Simulation summary

Formula; Symmetry; Theory; Result
MgTe; R3m; r2SCAN+rVV10; distance between the nearest magnesium and tellurium atoms 2.79 angstrom
La₄Ni₃Ir; Pmm2; DFT-r2SCAN; "nearest-neighbour spacing d(Ni–Ni) 2.63 angstrom; distance between the nearest nickel and iridium atoms 2.82 angstrom; distance between the nearest lanthanum and nickel atoms 2.95 angstrom; distance between the nearest lanthanum and iridium atoms 2.97 angstrom"
V₄GaAsN₂; P6̄m2; DFT-r2SCAN; "distance between the nearest vanadium and nitrogen atoms 2.01 angstrom; distance between the nearest vanadium and arsenic atoms 2.55 angstrom; distance between the nearest vanadium and gallium atoms 2.72 angstrom"
Ca3Al2TiO8; P21; DFT-r2SCAN; "distance between the nearest aluminum and oxygen atoms 1.74 angstrom; distance between the nearest titanium and oxygen atoms 1.85 angstrom; distance between the nearest calcium and oxygen atoms 2.27 angstrom"
CsTb(CO₃)₂; C2/c; DFT-r2SCAN; "distance between the nearest carbon and oxygen atoms 1.27 angstrom; distance between the nearest terbium and oxygen atoms 2.33 angstrom; distance between the nearest cesium and oxygen atoms 2.98 angstrom"
CaAu₃Sn₃; P2₁/m; DFT-r2SCAN; "distance between the nearest gold and tin atoms 2.76 angstrom; distance between the nearest calcium and gold atoms 3.08 angstrom"
Na₂CeInTe₄; P2/m; r2SCAN+rVV10; "distance between the nearest indium and tellurium atoms 3.02 angstrom; distance between the nearest cerium and tellurium atoms 3.15 angstrom; distance between the nearest sodium and tellurium atoms 3.17 angstrom"
C₈H₇NO₆; P2₁/m; r2SCAN+rVV10; "distance between the nearest hydrogen and oxygen atoms 0.98 angstrom; distance between the nearest hydrogen and nitrogen atoms 1.05 angstrom; distance between the nearest carbon and hydrogen atoms 1.08 angstrom; distance between the nearest carbon and oxygen atoms 1.21 angstrom; nearest-neighbour spacing d(C–C) 1.38 angstrom"
Cs3CaCu2F9; C2; r2SCAN+U; "distance between the nearest copper and fluorine atoms 1.87 angstrom; distance between the nearest calcium and fluorine atoms 2.20 angstrom; distance between the nearest cesium and fluorine atoms 2.93 angstrom"
Rb₂NaPbF₆; I4/m; DFT-r2SCAN; "distance between the nearest lead and fluorine atoms 2.23 angstrom; distance between the nearest sodium and fluorine atoms 2.26 angstrom; distance between the nearest rubidium and fluorine atoms 2.92 angstrom"
Sr₆Pt(CN₂)₂N₃; P2₁2₁2; DFT-r2SCAN; "distance between the nearest carbon and nitrogen atoms 1.23 angstrom; distance between the nearest platinum and nitrogen atoms 2.01 angstrom; distance between the nearest strontium and nitrogen atoms 2.52 angstrom"
AgZn₂GaAl; P2₁/m; DFT-r2SCAN; "distance between the nearest gallium and aluminum atoms 2.62 angstrom; nearest-neighbour spacing d(Zn–Zn) 2.63 angstrom; distance between the nearest silver and gallium atoms 2.66 angstrom"
TiCo₆Sn₆; P6/mmm; DFT-r2SCAN; "distance between the nearest cobalt and tin atoms 2.61 angstrom; distance between the nearest titanium and tin atoms 2.80 angstrom"
C10H12N2O3S; P-1; r2SCAN+rVV10; distance between the nearest carbon and sulfur atoms 1.74 angstrom
TaTe2Cl2; C2/m; r2SCAN+rVV10; "distance between the nearest tantalum and chlorine atoms 2.60 angstrom; nearest-neighbour spacing d(Te–Te) 2.67 angstrom"
Sc2Cu2Bi; P4/mbm; DFT-r2SCAN; "nearest-neighbour spacing d(Cu–Cu) 2.39 angstrom; distance between the nearest copper and bismuth atoms 2.78 angstrom; distance between the nearest scandium and copper atoms 2.80 angstrom"
La₂NiGaSe₅; Cmc2₁; DFT-r2SCAN; "distance between the nearest nickel and selenium atoms 2.35 angstrom; distance between the nearest gallium and selenium atoms 2.44 angstrom; distance between the nearest lanthanum and selenium atoms 3.01 angstrom"
HgC₄N₂H₄Cl₂; Imma; r2SCAN+rVV10; "distance between the nearest carbon and hydrogen atoms 1.08 angstrom; nearest-neighbour spacing d(N–N) 1.32 angstrom; distance between the nearest mercury and nitrogen atoms 2.39 angstrom; distance between the nearest mercury and chlorine atoms 2.70 angstrom"
LaZrFe10; Pmmm; DFT-r2SCAN; "nearest-neighbour spacing d(Fe–Fe) 2.45 angstrom; distance between the nearest zirconium and iron atoms 2.86 angstrom; distance between the nearest lanthanum and iron atoms 2.95 angstrom"
Ca₂CoNi₃As₄; P4̄m2; DFT-r2SCAN; "distance between the nearest nickel and arsenic atoms 2.36 angstrom; distance between the nearest cobalt and arsenic atoms 2.42 angstrom; distance between the nearest calcium and arsenic atoms 3.11 angstrom"
ScPt₅P; P4/mmm; DFT-r2SCAN; "distance between the nearest platinum and phosphorus atoms 2.45 angstrom; distance between the nearest scandium and platinum atoms 2.80 angstrom"
Rb2KCrF6; I4/m; r2SCAN+U; "distance between the nearest chromium and fluorine atoms 1.90 angstrom; distance between the nearest potassium and fluorine atoms 2.46 angstrom; distance between the nearest rubidium and fluorine atoms 2.78 angstrom"
AgMnIrCl₆; P3̄1c; r2SCAN+U; "distance between the nearest iridium and chlorine atoms 2.36 angstrom; distance between the nearest manganese and chlorine atoms 2.54 angstrom; distance between the nearest silver and chlorine atoms 2.76 angstrom"
Sr₂NiSn₈; P4/mmm; DFT-r2SCAN; "distance between the nearest nickel and tin atoms 2.80 angstrom; nearest-neighbour spacing d(Sn–Sn) 2.94 angstrom; distance between the nearest strontium and tin atoms 3.36 angstrom"
Hf₂Ni₃Al₉; C2/c; DFT-r2SCAN; "distance between the nearest nickel and aluminum atoms 2.38 angstrom; distance between the nearest hafnium and aluminum atoms 2.85 angstrom"
SrCaPt; Pnma; DFT-r2SCAN; "distance between the nearest calcium and platinum atoms 2.96 angstrom; distance between the nearest strontium and platinum atoms 3.34 angstrom"
La3TiAs5; P63/mcm; DFT-r2SCAN; "distance between the nearest titanium and arsenic atoms 2.63 angstrom; nearest-neighbour spacing d(As–As) 2.98 angstrom; distance between the nearest lanthanum and arsenic atoms 3.01 angstrom"
LiInPaCl6; P-31c; r2SCAN+rVV10; "distance between the nearest lithium and chlorine atoms 2.58 angstrom; distance between the nearest protactinium and chlorine atoms 2.65 angstrom; distance between the nearest indium and chlorine atoms 3.12 angstrom"
LiAgSn₂S₄; Fmm2; DFT-r2SCAN; "distance between the nearest lithium and sulfur atoms 2.44 angstrom; distance between the nearest tin and sulfur atoms 2.54 angstrom; distance between the nearest silver and sulfur atoms 2.59 angstrom"
CaNpRh₅P₂; P4/mmm; DFT-r2SCAN; "distance between the nearest rhodium and phosphorus atoms 2.30 angstrom; distance between the nearest neptunium and rhodium atoms 2.87 angstrom; distance between the nearest calcium and rhodium atoms 3.07 angstrom"
CaCu3Mn3RuO12; R-3; r2SCAN+U; "distance between the nearest manganese and oxygen atoms 1.92 angstrom; distance between the nearest copper and oxygen atoms 1.95 angstrom; distance between the nearest ruthenium and oxygen atoms 1.95 angstrom; distance between the nearest calcium and oxygen atoms 2.57 angstrom"
Sc₃NiRu₂; Cmmm; DFT-r2SCAN; "distance between the nearest scandium and ruthenium atoms 2.72 angstrom; distance between the nearest scandium and nickel atoms 2.76 angstrom"